r2SCAN+rVV10 with HSE06 band edges predicts that substitutional Sn on the Te site in alpha-GeTe (R3m, No. 160) has a (0/−) CTL above the VBM of 0.00 eV, a (0/−) CTL below the CBM of 0.72 eV, a (−/2−) CTL above the VBM of 0.00 eV and a (−/2−) CTL below the CBM of 0.72 eV. HSE predicts that interstitial O in orthorhombic-I ZrO2 (Pbca) has a (0/2−) CTL above the VBM of 2.38 eV and a (0/2−) CTL below the CBM of 2.99 eV. DD-RSH-CAM predicts that a native Si interstitial in kyanite (Al2SiO5) has a (4+/2+) CTL above the VBM of 5.48 eV, a (4+/2+) CTL below the CBM of 4.51 eV, a (2+/0) CTL above the VBM of 6.63 eV, a (2+/0) CTL below the CBM of 3.36 eV, a (0/2−) CTL above the VBM of 7.92 eV and a (0/2−) CTL below the CBM of 2.07 eV. r2SCAN with HSE06 band edges gives a vacant O site in Ba2Nb2O7 (Cmc21, No. 36) (site 4a at 0 0.3 0.21) (remark: further charges may be stable) a (2+/+) CTL above the VBM of 3.53 eV. r2SCAN with HSE06 band edges gives substitutional F on the Se site in wurtz-kesterite Li2ZnSnSe4 (site 2a at 0.38 0.33 0.25) (remark: further charges may be stable) a (+/−) CTL above the VBM of 1.35 eV and a (+/−) CTL below the CBM of 1.22 eV. r2SCAN with HSE06 band edges gives a Ti antisite on the Sr site in cubic SrTiO3 (Pm-3m, No. 221) (remark: further charges may be stable; The perfect crystal gains by a distortion that a defect or a carrier set off in another calculation, so it is probably unstable at 0 K, and these numbers are for the undistorted form) a (2+/+) CTL above the VBM of 2.64 eV. r2SCAN with HSE06 band edges predicts that Zn on Na's site in NaAgZnF4 (Imma) (remark: further charges may be stable) has a (+/−) CTL above the VBM of 3.41 eV. HSE gives a vacant N site in Ba5Si2N6 (P212121, No. 19) (site 4a at 0.16 0.74 0.71) (remark: further charges may be stable) a (3+/2+) CTL above the VBM of 0.85 eV, a (3+/2+) CTL below the CBM of 1.63 eV, a (2+/+) CTL above the VBM of 1.14 eV and a (2+/+) CTL below the CBM of 1.33 eV. r2SCAN with HSE06 band edges gives a substitutional Ga impurity in C (Fd-3m, No. 227) (remark: further charges may be stable) a (0/−) CTL above the VBM of 1.32 eV and a (0/−) CTL below the CBM of 3.99 eV. HSE predicts that C on As's site in MgGeAs2 (I-42d) has a (0/−) CTL above the VBM of 0.03 eV and a (0/−) CTL below the CBM of 1.49 eV. HSE predicts that substitutional C on the As site in Sr3AlAs3 (Cmce, No. 64) (site 8f at 0 0.21 0.4) has a (2+/+) CTL above the VBM of 0.08 eV, a (2+/+) CTL below the CBM of 1.50 eV, a (+/0) CTL above the VBM of 0.17 eV, a (+/0) CTL below the CBM of 1.42 eV, a (0/−) CTL above the VBM of 0.43 eV and a (0/−) CTL below the CBM of 1.15 eV. HSE predicts that interstitial H in ordered GeSe0.875S0.125 (P-1, No. 2) has a (+/−) CTL above the VBM of 0.84 eV and a (+/−) CTL below the CBM of 0.59 eV.